First-principles data

Within r2SCAN meta-GGA, FeRhSb₆ in C2/m, #12 is found to have a computed Eg (with SOC) of 0.00 eV.
AgBa₄Bi in C2/c, #15 was studied in r2SCAN meta-GGA, where its computed Eg (with SOC) equals 0.00 eV.
A substitutionally disordered alloy of (AlₓAs₁₋ₓ)₂O₃ (x = 0.875) in R3̄c, #167 was studied in HSE06 hybrid DFT, where its computed Eg (with SOC) equals 4.12 eV.
Br₂CHfTi in P3m1, #156 was studied in HSE06 hybrid DFT, where its computed Eg (with SOC) equals 0.00 eV.
A substitutionally disordered alloy of SiGeON₂ in Cmc2₁, #36 was studied in HSE06 hybrid DFT, where its computed Eg (with SOC) equals 5.36 eV and its computed bowing constant of the band gap equals 0.89 eV.
Al₅Au₃Mg₂ in Cmc2₁, #36 was studied in r2SCAN meta-GGA, where its computed Eg (with SOC) equals 0.00 eV.
Within r2SCAN meta-GGA, BaLiTl₄ in Cmcm, #63 is found to have a computed Eg (with SOC) of 0.00 eV.
Within r2SCAN meta-GGA, GaPt₈ in I4/mmm, #139 is found to have a computed Eg (with SOC) of 0.00 eV.
Pd₁₂Sn₃V in P4/mmm, #123 was studied in r2SCAN meta-GGA, where its computed Eg (with SOC) equals 0.00 eV.
Within r2SCAN meta-GGA, La4RuAu in C2/c is found to have a computed Eg (with SOC) of 0.00 eV.
BaMgSn₂ in Pnma, #62 was studied in HSE06 hybrid DFT, where its computed Eg (with SOC) equals 0.00 eV.
Within r2SCAN meta-GGA, CuIrTi₂ in Cmcm, #63 is found to have a computed Eg (with SOC) of 0.00 eV.
Within r2SCAN meta-GGA, YAu4Al3 in P4/mmm is found to have a computed Eg (with SOC) of 0.00 eV.
Within r2SCAN meta-GGA, La₃Mg₄Pt₄ in Immm, #71 is found to have a computed Eg (with SOC) of 0.00 eV.
Within r2SCAN meta-GGA, Co₇Sn₈ in P2/m, #10 is found to have a computed Eg (with SOC) of 0.00 eV.
Within HSE06 hybrid DFT, a random alloy of CuAlTe1.5Se0.5 in I-42d is found to have a computed Eg (with SOC) of 1.89 eV and a computed bowing constant of the band gap of 1.49 eV.